At the DFT (LDA) level, Cs2NaAsBr2Cl4 in I4/mmm, tetragonal shows a mean electronic relative permittivity of 3.575, a long-wavelength refractive index (mean over directions) of 1.891 and a birefringence (extraordinary less ordinary index) of 0.080. According to DFT (PBEsol), Rb2InGaH4 in Amm2, orthorhombic (remark: doubtful: two programs disagree under PBEsol) has a mean electronic relative permittivity of 6.122 and a long-wavelength refractive index (mean over directions) of 2.474. At the DFT (r2SCAN) level, HfZr2N4 in Cm (remark: doubtful) shows a mean electronic relative permittivity of 9.013 and a long-wavelength refractive index (mean over directions) of 3.002. At the DFT (PBEsol) level, SrInAlTe2Se2 in Pnc2 (remark: doubtful) shows a mean electronic relative permittivity of 7.919 and a long-wavelength refractive index (mean over directions) of 2.814. At the DFT (LDA) level, Ba4SeTe3 in Cmmm shows a mean electronic relative permittivity of 5.964 and a long-wavelength refractive index (mean over directions) of 2.442. According to DFT (r2SCAN), K3RbGe2As4 in Cm, monoclinic (ε_[100] = +1%, uniaxial) (remark: doubtful) has a mean electronic relative permittivity of 6.023 and a long-wavelength refractive index (mean over directions) of 2.454. According to DFT (r2SCAN), In2SSe2 in Cc, monoclinic has a mean electronic relative permittivity of 6.079 and a long-wavelength refractive index (mean over directions) of 2.466. According to DFT (r2SCAN), Be2SiCN4 in I212121, orthorhombic has a mean electronic relative permittivity of 4.435 and a long-wavelength refractive index (mean over directions) of 2.106. According to EV93, Cs4HFBr2 in P2/m has a mean electronic relative permittivity of 2.530 and a long-wavelength refractive index (mean over directions) of 1.591. According to r2SCAN+D4, RbCuS in I4/mmm, tetragonal (initial space group I-4m2) has a mean electronic relative permittivity of 3.333, a long-wavelength refractive index (mean over directions) of 1.826 and a birefringence (extraordinary less ordinary index) of -0.219. According to DFT (PBEsol), MgCd3SeS3 in Amm2 (remark: doubtful: two programs disagree under PBEsol) has a mean electronic relative permittivity of 6.139 and a long-wavelength refractive index (mean over directions) of 2.478. According to DFT (r2SCAN), ordered CdSe0.25Te0.75 in I-42m, tetragonal (remark: doubtful) has a mean electronic relative permittivity of 7.344 and a long-wavelength refractive index (mean over directions) of 2.710.